formula, space group, system, theory, remark, result
ordered Sn0.25Ge0.25Si0.5O2, "P2, monoclinic", "neutral Vac_Si (site 2 of 2), 24-atom host supercell", HSE06, -, calculated widest band gap in the vicinity of the Fermi level 2.385 eV; calculated energy gap between occupied and unoccupied states 2.026 eV; net spin magnetic moment per cell 4 μB; largest single-site spin moment (m_max) 0.734 μB
Mg3Cd3STe5, "P3m1, trigonal", "Hg_Cd (next to 3 S and 1 Te), substitution level 1/12", optB88-vdW, -, calculated widest band gap in the vicinity of the Fermi level 0.342 eV; calculated energy gap between occupied and unoccupied states 0.342 eV
SiSSe, C2/m, "Bi substituting for Si, 1 in 12", LDA, -, calculated widest band gap in the vicinity of the Fermi level 1.836 eV; calculated energy gap between occupied and unoccupied states 0.000 eV
LiF2H, "R-3m, rhombohedral", "O_F, substitution level 1/16", HSE06, "doubtful: the run may have ended in a false, metastable or unconverged electronic or spin state", calculated widest band gap in the vicinity of the Fermi level 6.467 eV